At the PBEsol+DMFT level, the yttrium nickel cadmium nitride Y3Ni3Cd2N2 in R-3m (keeping the Y3Ni3Zn2N2 lattice) shows a γel of 13.03 mJ/(mol K²). At the PBEsol+DMFT level, the Fe-Co compound FeCo3 in Pmmn shows a γel of 47.64 mJ/(mol K²). At the r²SCAN, harmonic, at constant volume level, W2Rb3Si2N8 in P-4m2 shows a Cv (r2SCAN, harmonic, T = 298 K) of 276 J/(mol K). According to PBEsol+DMFT, Ti4NbCo5 in P4/mmm has a γel of 48.83 mJ/(mol K²). At the PBEsol+DMFT level, the Ti-Fe-Zn compound TiFe2Zn in P4/mmm (keeping the TiFe2Cd lattice) shows a γel of 67.16 mJ/(mol K²). According to r²SCAN, harmonic, at constant volume, the iron germanide Fe13Ge3 in Pm-3m has a Cv (r2SCAN, harmonic, T = 298 K) of 366 J/(mol K). At the PBEsol+DMFT level, the gallium iron nitride Ga4Fe4N in I4/mmm shows a γel of 45.675 mJ/(mol K²). According to r²SCAN+rVV10, amorphous HfSiOx (Hf:Si = 59:41) (remark: a learned potential made the glass) has a lattice vibrational entropy at room temperature of 2.15 k_B per atom and a zero-point energy (ZPE) of 82.3 meV/atom. According to r²SCAN+U, the barium lanthanum chromium oxide BaLaCrO4 in I4mm has a CV,m at 50 K of 28.0 J/(mol K), a CV,m at 100 K of 69.3 J/(mol K), a CV,m at 200 K of 121.1 J/(mol K), a CV,m at 298 K of 144.2 J/(mol K), a CV,m at 600 K of 165.9 J/(mol K) and a CV,m at 1000 K of 171.5 J/(mol K). According to r2SCAN, the Nb-Ni-Rh-Ga compound NbNiRhGa in I-4m2 has an energy above hull (E_hull) of 56 meV/atom, a cohesive energy of the solid of 5.33 eV atom⁻¹, a total density of states (TDOS) at EF of 0.16 per eV per atom, a bare Sommerfeld coefficient of 1.52 mJ/(mol K²) and a density ρ of 9.58 g/cm3. At the r2SCAN level, the Ti-Cu-Au compound Ti2CuAu in P4mm shows an energy above hull (E_hull) of 6 meV/atom, a cohesive energy of the solid of 4.49 eV atom⁻¹, a total density of states (TDOS) at EF of 0.52 per eV per atom, a bare Sommerfeld coefficient of 4.84 mJ/(mol K²), a density ρ of 9.56 g/cm3 and an E_form (SOC) of -0.336 eV atom⁻¹. At the r2SCAN level, the Co-In-Al compound CoInAl4 in Pmma shows an energy above hull (E_hull) of 89 meV/atom, a cohesive energy of the solid of 3.75 eV atom⁻¹, a total density of states (TDOS) at EF of 0.33 per eV per atom, a bare Sommerfeld coefficient of 4.62 mJ/(mol K²) and a density ρ of 4.76 g/cm3. According to PBEsol+DMFT, the Y-Rh-Ga-Sn compound Y3RhGa3Sn2 in P-62m has a γel of 8.199 mJ/(mol K²). At the r2SCAN level, the indium tin fluoride InSnF6 in Fm-3m shows an energy above hull (E_hull) of 123 meV/atom, a cohesive energy of the solid of 3.95 eV atom⁻¹, a total density of states (TDOS) at EF of 0.17 per eV per atom, a bare Sommerfeld coefficient of 3.12 mJ/(mol K²), a density ρ of 3.90 g/cm3 and an E_form (SOC) of -2.578 eV atom⁻¹. At the r2SCAN level, Y4P2SeS in P2/m shows an energy above hull (E_hull) of 6 meV/atom, a cohesive energy of the solid of 5.68 eV atom⁻¹, a total density of states (TDOS) at EF of 0.33 per eV per atom, a bare Sommerfeld coefficient of 6.24 mJ/(mol K²) and a density ρ of 4.82 g/cm3. According to r2SCAN, the calcium iron arsenide Ca2Fe12As7 in Pm has an energy above hull (E_hull) of 66 meV/atom, a cohesive energy of the solid of 4.07 eV atom⁻¹, a total density of states (TDOS) at EF of 0.41 per eV per atom, a bare Sommerfeld coefficient of 20.2 mJ/(mol K²) and a density ρ of 6.77 g/cm3. At the r²SCAN+rVV10 level, CsPSeS2 in Immm shows an entropy of lattice vibrations at 50 K of 36.0 J/(mol K), an entropy of lattice vibrations at 100 K of 79.5 J/(mol K), an entropy of lattice vibrations at 200 K of 141.5 J/(mol K), an entropy of lattice vibrations at 298 K of 184.0 J/(mol K), an entropy of lattice vibrations at 600 K of 265.0 J/(mol K) and an entropy of lattice vibrations at 1000 K of 327.5 J/(mol K). According to r2SCAN, the Ca-Pt compound CaPt5 in P6/mmm has a CV,m at 50 K of 67.2 J/(mol K), a CV,m at 100 K of 114.6 J/(mol K), a CV,m at 200 K of 139.2 J/(mol K), a CV,m at 298 K of 144.6 J/(mol K), a CV,m at 600 K of 148.2 J/(mol K) and a CV,m at 1000 K of 149.4 J/(mol K). At the r²SCAN+rVV10 level, amorphous Si0.69Zr0.16Al0.15Ox (remark: a learned potential made the glass) shows a lattice vibrational entropy at room temperature of 1.82 k_B per atom and a zero-point energy (ZPE) of 96.7 meV/atom. According to r2SCAN, the Ca-Cu-Ga compound Ca3Cu2Ga4 in C2/m has an energy above hull (E_hull) of 25 meV/atom, a cohesive energy of the solid of 3.26 eV atom⁻¹, a total density of states (TDOS) at EF of 0.48 per eV per atom, a bare Sommerfeld coefficient of 10.17 mJ/(mol K²) and a density ρ of 4.67 g/cm3. According to r2SCAN, the Fe-Ni-Al compound Fe3Ni6Al in P21/m has an energy above hull (E_hull) of 30 meV/atom, a cohesive energy of the solid of 4.75 eV atom⁻¹, a total density of states (TDOS) at EF of 0.58 per eV per atom, a bare Sommerfeld coefficient of 13.6 mJ/(mol K²) and a density ρ of 8.13 g/cm3. According to r²SCAN, harmonic, at constant volume, half-Heusler PtMgSb has a Cv (r2SCAN, harmonic, T = 298 K) of 71.1 J/(mol K). At the r2SCAN level, the Sc-Ni-Al compound Sc5Ni4Al in P4/mmm shows an energy above hull (E_hull) of 22 meV/atom, a cohesive energy of the solid of 4.70 eV atom⁻¹, a total density of states (TDOS) at EF of 0.63 per eV per atom, a bare Sommerfeld coefficient of 14.8 mJ/(mol K²) and a density ρ of 4.94 g/cm3. According to PBEsol+DMFT, the iron cobalt boride FeCo2B in Pnma has a γel of 47.12 mJ/(mol K²). According to r²SCAN with the coupling to phonons, SnNb2C MAX phase has a r2SCAN Sommerfeld coefficient of 5.51 mJ/(mol K²). In the lab, it shows a Sommerfeld coefficient of 5.72 mJ/(mol K²) (MAX phase, low-temperature heat capacity). According to r²SCAN, quasi-harmonic to first order, at constant pressure, with the electrons' part, if any, MoC in I41md has a Cp(300 K) from r2SCAN of 35.6 J/(mol K). In experiments on MoC (phase not stated), the heat capacity is 30.88 J/(mol K) (298.15 K). At the r2SCAN level, the lithium yttrium platinum germanide LiYPt2Ge2 in P-3m1 shows an energy above hull (E_hull) of 8 meV/atom, a cohesive energy of the solid of 5.07 eV atom⁻¹, a total density of states (TDOS) at EF of 0.47 per eV per atom, a bare Sommerfeld coefficient of 6.66 mJ/(mol K²), a density ρ of 9.95 g/cm3 and an E_form (SOC) of -0.922 eV atom⁻¹. At the PBEsol+DMFT level, the barium strontium iron carbide BaSrFe2C6 in Fm-3m shows a γel of 40.84 mJ/(mol K²). At the r²SCAN with the coupling to phonons level, NaCl-type LaS shows a linear specific heat coefficient γel (r2SCAN, incl. any SOC correction) of 4.07 mJ/(mol K²). When it is measured, the Sommerfeld coefficient is 3.28 mJ/(mol K²). At the r2SCAN level, the lanthanum aluminum oxide La4Al2O9 in P21/c shows an entropy of lattice vibrations at 50 K of 24 J/(mol K), an entropy of lattice vibrations at 100 K of 88 J/(mol K), an entropy of lattice vibrations at 200 K of 218 J/(mol K), an entropy of lattice vibrations at 298 K of 326 J/(mol K), an entropy of lattice vibrations at 600 K of 552 J/(mol K) and an entropy of lattice vibrations at 1000 K of 734 J/(mol K). At the r²SCAN+rVV10 level, Ba2Cu2Ga in R-3m shows an energy above hull (E_hull) of 29 meV/atom, a cohesive energy of the solid of 3.33 eV atom⁻¹, a total density of states (TDOS) at EF of 0.57 per eV per atom, a bare Sommerfeld coefficient of 6.75 mJ/(mol K²) and a density ρ of 5.24 g/cm3. At the r2SCAN level, the Sc-Ir-Sn compound ScIrSn2 in Cmcm shows an energy above hull (E_hull) of 84 meV/atom, a cohesive energy of the solid of 4.98 eV atom⁻¹, a total density of states (TDOS) at EF of 0.39 per eV per atom, a bare Sommerfeld coefficient of 3.72 mJ/(mol K²), a density ρ of 9.65 g/cm3 and an E_form (SOC) of -0.552 eV atom⁻¹.